DFT results

r²SCAN with HSE06 band edges predicts that Se on Cl's site in Na2Ca3B5O8(SO4)2(OH)2Cl (C2/c) has a trap level Et − Ev (3+/2+) of 1.14 eV, a trap depth Ec − Et (3+/2+) of 6.37 eV, a trap level Et − Ev (0/-) of 3.23 eV and a trap depth Ec − Et (0/-) of 4.28 eV.
HSE predicts that the H interstitial (H(i)) in ordered Mg0.5Hg0.5Te (I-42d) has a trap level Et − Ev (+/-) of 1.24 eV and a trap depth Ec − Et (+/-) of 0.40 eV.
HSE gives Sc on the Mg site (ScMg) in sellaite (magnesium difluoride) a trap level Et − Ev (+/0) of 7.71 eV and a trap depth Ec − Et (+/0) of 1.76 eV.
r²SCAN gives Te on the Ga site (TeGa) in a-Ga40O60 (mean over sites) (remark: the same calculation in HSE06 failed its lab check; a learned potential made the glass) a trap level Et − Ev (3+/2+) of 1.17 eV, a trap level Et − Ev (2+/+) of 0.40 eV, a trap level Et − Ev (+/0) of 3.19 eV and a trap level Et − Ev (3+/+) of 0.78 eV.
r²SCAN+rVV10 with HSE06 band edges gives an Ag vacancy (VAg) in AgCdAlTe3 (Cm) a trap level Et − Ev (0/-) of 0.08 eV and a trap depth Ec − Et (0/-) of 1.24 eV.
r²SCAN+rVV10 with HSE06 band edges gives a Sr vacancy (VSr) in Sr2YAlTe5 (Cmc21) (site 4a at 0 0.12 0) (remark: further charges may be stable) a trap level Et − Ev (2+/0) of 0.18 eV, a trap depth Ec − Et (2+/0) of 1.59 eV, a trap level Et − Ev (-/2-) of 0.62 eV and a trap depth Ec − Et (-/2-) of 1.14 eV.
HSE predicts that interstitial H in SrThBr6 (Pmma) has a trap level Et − Ev (+/-) of 2.28 eV and a trap depth Ec − Et (+/-) of 1.53 eV.
r²SCAN+rVV10 with HSE06 band edges gives O on the Te site (OTe) in dipotassium tritelluride (K2Te3) (Pnma) (site 4c at 0.24 0.25 0.79) (remark: further charges may be stable) a trap level Et − Ev (+/0) of 0.28 eV, a trap depth Ec − Et (+/0) of 0.99 eV, a trap level Et − Ev (0/2-) of 0.94 eV and a trap depth Ec − Et (0/2-) of 0.33 eV.
HSE predicts that a Li vacancy (VLi) in trilithium niobate (Li3NbO4) (P2/c) (site 2f at 0.5 0.87 0.25) (remark: further charges may be stable) has a trap level Et − Ev (+/-) of 0.94 eV and a trap depth Ec − Et (+/-) of 4.53 eV.
HSE predicts that Ti vacancy in Ti3Sn7O20 (Cmmm) (site 2a at 0 0 0) (remark: further charges may be stable) has a trap level Et − Ev (2+/+) of 0.01 eV, a trap depth Ec − Et (2+/+) of 3.69 eV, a trap level Et − Ev (+/0) of 0.96 eV, a trap depth Ec − Et (+/0) of 2.75 eV, a trap level Et − Ev (0/-) of 1.75 eV and a trap depth Ec − Et (0/-) of 1.95 eV.
HSE predicts that a Se-on-Zn antisite defect (SeZn) in ZnBe2Se3 (Cc) has a trap level Et − Ev (2+/+) of 0.18 eV, a trap depth Ec − Et (2+/+) of 3.35 eV, a trap level Et − Ev (+/0) of 0.74 eV, a trap depth Ec − Et (+/0) of 2.79 eV, a trap level Et − Ev (0/-) of 2.07 eV and a trap depth Ec − Et (0/-) of 1.46 eV.
r²SCAN with HSE06 band edges predicts that a Li vacancy (VLi) in octalithium plumbate (Li8PbO6) (R-3) (site 18f at 0.02 0.37 0.88) (remark: further charges may be stable) has a trap level Et − Ev (0/-) of 1.15 eV and a trap depth Ec − Et (0/-) of 2.94 eV.
HSE gives a vacancy of In next to a vacancy of O in InGaZnO4 (P2/m) (an ordered alloy) a trap level Et − Ev (0/-) of 1.08 eV and a trap depth Ec − Et (0/-) of 1.90 eV.
HSE gives Se vacancy in CuMg2GaSe4 (I-42m) a trap level Et − Ev (2+/0) of 0.85 eV and a trap depth Ec − Et (2+/0) of 1.36 eV.
DD-RSH-CAM gives Si on Ga's site in chalcopyrite CuGaTe2 (I-42d) (remark: further charges may be stable) a trap level Et − Ev (+/-) of 1.25 eV and a trap depth Ec − Et (+/-) of 0.48 eV.
r²SCAN gives Gd on the Ta site (GdTa) in a-Ta28.57O71.43 (mean over sites) (remark: the same calculation in HSE06 failed its lab check; a learned potential made the glass) a trap level Et − Ev (0/-) of 1.36 eV, a trap level Et − Ev (-/2-) of 0.79 eV and a trap level Et − Ev (0/2-) of 1.08 eV.
r²SCAN+rVV10 with HSE06 band edges gives Al on the Mg site (AlMg) in MgHg2Se3 (Imm2) a trap level Et − Ev (+/0) of 0.96 eV and a trap depth Ec − Et (+/0) of 0.01 eV.
r²SCAN+rVV10 with HSE06 band edges gives a S vacancy (VS) in hafnium trisulphide (HfS3) (Cmcm) (site 8g at 0.2 0.91 0.25) a trap level Et − Ev (0/2-) of 1.61 eV and a trap depth Ec − Et (0/2-) of 0.18 eV.
r²SCAN with HSE06 band edges gives Al on Ti's site in Ba2Ti4O9F2 (C2/m) (site 4i at 0.17 0 0.23) (remark: further charges may be stable) a trap level Et − Ev (0/-) of 1.13 eV and a trap depth Ec − Et (0/-) of 2.98 eV.
HSE predicts that C on the O site (CO) in Nb2P4O15 (P21) (site 2a at 0.48 0.77 0.72) has a trap level Et − Ev (2+/+) of 2.40 eV, a trap depth Ec − Et (2+/+) of 2.94 eV, a trap level Et − Ev (+/0) of 3.53 eV and a trap depth Ec − Et (+/0) of 1.81 eV.
HSE predicts that Li on the Zn site (LiZn) in Sr2ZnP2 (Cmc21) has a trap level Et − Ev (0/-) of 0.02 eV and a trap depth Ec − Et (0/-) of 1.52 eV.
r²SCAN with HSE06 band edges predicts that Sc vacancy in Sr2ScGaS5 (Cmc21) (remark: further charges may be stable) has a trap level Et − Ev (+/-) of 1.16 eV, a trap depth Ec − Et (+/-) of 1.77 eV, a trap level Et − Ev (-/3-) of 1.57 eV and a trap depth Ec − Et (-/3-) of 1.36 eV.
r²SCAN with HSE06 band edges gives an In vacancy (VIn) in ordered In0.5Ga0.5N (Pmc21) a trap level Et − Ev (0/-) of 1.17 eV, a trap depth Ec − Et (0/-) of 0.42 eV, a trap level Et − Ev (-/2-) of 1.56 eV and a trap depth Ec − Et (-/2-) of 0.02 eV.
DD-RSH-CAM gives the H interstitial (H(i)) in Bi2Mg4O9 (P-3c1) a trap level Et − Ev (+/0) of 3.26 eV, a trap depth Ec − Et (+/0) of 0.74 eV, a trap level Et − Ev (0/-) of 3.86 eV and a trap depth Ec − Et (0/-) of 0.14 eV.
HSE gives Y on Ca's site next to interstitial F in CaF2 (Fm-3m) (remark: the host may rearrange around Y_Ca–F_i(-1)) a trap level Et − Ev (0/-) of 9.11 eV and a trap depth Ec − Et (0/-) of 0.34 eV.
HSE predicts that F on the Te site (FTe) in AgIn2SbTe2 (Cmc21) (remark: further charges may be stable) has a trap level Et − Ev (+/-) of 0.09 eV and a trap depth Ec − Et (+/-) of 0.38 eV.
r²SCAN+rVV10 with HSE06 band edges gives Ga vacancy in InGa3Se4 (P63mc) (site 2a at 0 0 0.08) a trap level Et − Ev (0/-) of 0.06 eV and a trap depth Ec − Et (0/-) of 1.49 eV.
r²SCAN predicts that Nb on the Zr site (NbZr) in monoclinic zirconium(IV) oxide has a trap level Et − Ev (+/0) of 3.23 eV and a trap level Et − Ev (0/-) of 3.72 eV.
HSE gives As on the Te site (AsTe) in Bi3SbTe6 (R-3m) (site 6c at 0 0 0.21) a trap level Et − Ev (0/-) of 0.00 eV.
HSE gives an O vacancy (VO) in KErO2 (R-3m) (remark: further charges may be stable; 4f levels left out) a trap level Et − Ev (2+/+) of 2.61 eV, a trap depth Ec − Et (2+/+) of 3.03 eV, a trap level Et − Ev (+/0) of 4.17 eV and a trap depth Ec − Et (+/0) of 1.47 eV.
r²SCAN with HSE06 band edges predicts that O on the F site (OF) in SrCuSF (P4/nmm) has a trap level Et − Ev (0/-) of 0.14 eV and a trap depth Ec − Et (0/-) of 2.73 eV.
HSE predicts that interstitial H in PtSiSb (Pbca) has a trap level Et − Ev (+/0) of 0.38 eV and a trap depth Ec − Et (+/0) of 0.00 eV.